We ran r2SCAN on PtSiS (No. 29) and found that its upper-bound estimate of the polarization reversal barrier Eb is 338 meV atom⁻¹, its upper bound on the theoretical polarization switching field is 37.3 MV/cm and its energy of the nonpolar reference structure relative to the polar phase is 338 meV atom⁻¹.
When HgTl2SiSe4 (No. 121) is calculated with r²SCAN with spin–orbit coupling (remark: The undoped crystal's own electrons and holes change the coefficient by 10 μV/K or more up to 10¹⁸ per cm³ at 900 K, and the second set's often at heavier doping and lower temperature too. Those values hang on the gap, and on giving electrons and holes the same relaxation time. r2SCAN usually makes a gap too narrow. HSE06 gives these bands a gap of 1.10 eV), the thermopower S (undoped, T = 600 K) is -191 μV/K and the thermopower S (undoped, T = 900 K) is -204 μV/K.
When Cd2Eu2As3 (No. 12) is calculated with r²SCAN+rVV10, the N(EF) is 0.13 per eV per atom.
We ran HSE06 on CaSrO4 (C2/m) (at 12 GPa) and found that its atomic volume is 11.8 Å3/atom.
When NbCuO3 (No. 14) is calculated with r²SCAN with spin–orbit coupling (remark: The undoped crystal's own electrons and holes change the coefficient by 10 μV/K or more up to 10¹⁸ per cm³ at 600 K and up to 10²⁰ at 900 K, and the second set's often at heavier doping and lower temperature too. Those values, of which some even have their sign reversed, hang on the gap, and on giving electrons and holes the same relaxation time. r2SCAN usually makes a gap too narrow. HSE06 gives these bands a gap of 1.80 eV), the undoped Seebeck coefficient along the best-conducting direction at 600 K is -376 μV/K, the undoped Seebeck coefficient along the best-conducting direction at 900 K is -490 μV/K, the intrinsic Seebeck coefficient along the second most conductive axis at 600 K is -624 μV/K, the intrinsic Seebeck coefficient along the second most conductive axis at 900 K is -346 μV/K, the undoped Seebeck coefficient along the third-best conducting direction at 600 K is -511 μV/K and the undoped Seebeck coefficient along the third-best conducting direction at 900 K is -469 μV/K.
We ran r2SCAN on IrRu2YC (No. 123) and found that its Vzz(Y) is 1.06 ×10²¹ V/m², its quadrupole asymmetry parameter for yttrium is 0.00 and its highest-frequency Ru NQR line is 11.2 MHz.
We ran r2SCAN on Sr2NbN3 (C2/c) (at 600 K) and found that its κ_lat is 1.4 W/(m K), its phonon thermal conductivity of the isotopically pure crystal is 1.4 W/(m K), its κph with boundary scattering for 100 nm grains is 1.3 W/(m K), its phononic thermal diffusivity is 0.64 mm²/s, its constant-volume heat capacity is 2.19 MJ/(m³ K) and its heat-capacity-weighted relative anharmonic linewidth (% of phonon frequency) is 5.8.
We ran PET-OMat-S (machine-learned potential) on GaAgGeSe4 (No. 82) and found that its frequency of the lowest Γ-point optical mode (negative values denote imaginary frequencies) is 45.88 cm⁻¹.
We ran PBEsol on manganese (No. 229) (at 10 GPa) and found that its theoretical density is 9.014 g/cm³, its average nearest-neighbor distance is 2.360 angstrom and its closest interatomic contact involving manganese is 2.360 angstrom. Experiment gives Mn (bcc) at ambient pressure a density of 7.44 g/cm³ (293 K).
When W5Ge3 (No. 140) is calculated with r2SCAN, the phonon free energy Fph(50 K) is 29 meV atom⁻¹, the phonon free energy Fph(100 K) is 25 meV atom⁻¹, the phonon free energy Fph(200 K) is 4 meV atom⁻¹, the phonon free energy Fph(298 K) is -27 meV atom⁻¹, the phonon free energy Fph(600 K) is -167 meV atom⁻¹ and the phonon free energy Fph(1000 K) is -411 meV atom⁻¹.
We ran HSE06+BSE on Mo4MgCa3O16 (No. 5) and found that its binding energy Eb of the lowest-energy direct exciton is 1.338 eV, its excitation energy of the lowest-lying bright excitonic state is 3.329 eV and its index of refraction at 589 nm (excitons included) is 2.251.
When InRuAs (P-62m) is calculated with optB88-vdW, the E_form is 0.22 eV/atom.
We ran r²SCAN+D3(BJ) on a (001)-oriented Sn3InLa3 surface (No. 12) (14.7 Å film) and found that its workfunction is 2.97 eV.
When Ba3Fe3NbSi2O14 (P321) is calculated with r²SCAN+U, the isochoric specific heat capacity (298 K) is 0.449 J g⁻¹ K⁻¹.
We ran r²SCAN with spin–orbit coupling on conduction electrons in Ag2SrGeS4 (No. 23) (remark: The undoped crystal's own electrons and holes change the coefficient by 10 μV/K or more up to 10¹⁸ per cm³ at 900 K, and the second set's often at heavier doping and lower temperature too. Those values hang on the gap, and on giving electrons and holes the same relaxation time. r2SCAN usually makes a gap too narrow. HSE06 gives these bands a gap of 1.41 eV) and found that its peak relaxation-time-normalized power factor at 300 K is 3.5 ×10¹⁰ W/(m K² s), its peak relaxation-time-normalized power factor at 600 K is 17 ×10¹⁰ W/(m K² s) and its peak relaxation-time-normalized power factor at 900 K is 29 ×10¹⁰ W/(m K² s).
We ran revTPSS on SnSi8C (No. 160) (at 3 GPa) (remark: doubtful) and found that its density of electronic states g(E) within roughly 0.2 eV on either side of the Fermi level is 0.151 states/eV per atom.